According to r²SCAN, D019 WCo<sub>3</sub> (remark: doubtful) has a unit cell volume (Z = 2) of 90.86 Å³ and a volume per atom of 11.36 Å³.